r2SCAN+rVV10 gives orthorhombic Sr2MnGaTe5 (Cmc21) a vibrational free energy F_vib at T = 50 K of 18 meV/atom, a vibrational free energy F_vib at T = 100 K of 11 meV/atom, a vibrational free energy F_vib at T = 200 K of -19 meV/atom, a vibrational free energy F_vib at T = 298 K of -61 meV/atom, a vibrational free energy F_vib at T = 600 K of -232 meV/atom and a vibrational free energy F_vib at T = 1000 K of -519 meV/atom.

r2SCAN+U gives monoclinic LiFeSi2O6 (C2/c) an energy above the ground-state hull of 0.0 meV/atom and a density ρ of 3.41 g/cm3.